DFT results

Compound  Symmetry  System  Method  Remark  Result
Pb3Sn2S3Se2  R3m  at 2 GPa  HSE  -  calculated smallest direct gap 0.173 eV
GaAlNSb  Cm  Cm order with 50% unlike pairs  HSE  doubtful: it includes the strain energy of another functional's geometry  energy of formation -0.26 eV per atom
Rb2NaScBr6  Fm-3m  -  r2SCAN+rVV10  -  energy above hull 11 meV/atom; cohesive energy 3.56 eV/atom; density 3.71 g/cm³
triclinic ScBrCl₂  #1  -  r²SCAN  doubtful: it includes the strain energy of another functional's geometry  energy of formation -2.32 eV per atom
monoclinic NaMo₂O₂(PO₄)(P₂O₇)  #14  -  r2SCAN+U  -  hole mass (at 5° from a) 1.4 m_e; hole mass (at 5° from the normal to the ab plane) 8.5 m_e
rhombohedral CuNi₂IrO₆  #146  -  r2SCAN+U  -  vibrational free energy (50 K) 66 meV/atom; vibrational free energy (100 K) 65 meV/atom; vibrational free energy (200 K) 57 meV/atom; vibrational free energy (298 K) 42 meV/atom; vibrational free energy (600 K) -40 meV/atom; vibrational free energy (1000 K) -205 meV/atom
cubic ZrCoIrAl  #216  -  r²SCAN  -  plasma frequency 3.27 eV; rms Fermi velocity 4.63 ×10⁵ m/s; resistivity times mean free path 22.3 ×10⁻¹⁶ Ω m²
orthorhombic Nb₁₁Os  #71  at 12 GPa  r²SCAN  -  lowest optical phonon at the zone centre (negative if imaginary) 121.8 cm⁻¹
hexagonal ScInS₂  #194  (112̄0) surface plane, 9.2 Å thick film  HSEsol  doubtful: it includes the strain energy of another functional's geometry  surface energy 0.69 J/m²
monoclinic C₁₄H₁₆N₂  #14  -  r2SCAN+rVV10  -  field gradient Vzz (N) -10.4 ×10²¹ V/m²; field gradient's asymmetry (N) 0.17; quadrupole coupling size (N) 5.13 MHz; highest NQR line (N) 4.06 MHz
non-crystalline Al₉₀La₁₀ (at.%)  -  -  r²SCAN  a learned potential made the glass  harmonic heat capacity (500 K) 0.630 J/(g K); harmonic heat capacity (600 K) 0.637 J/(g K)
orthorhombic Ba₃Ag₃In₈  #71  -  r²SCAN  -  elastic constant (C11) 85.2 GPa; elastic constant (C12) 27.9 GPa; elastic constant (C13) 21.5 GPa; elastic constant (C22) 55.5 GPa; elastic constant (C23) 34.3 GPa; elastic constant (C33) 69.9 GPa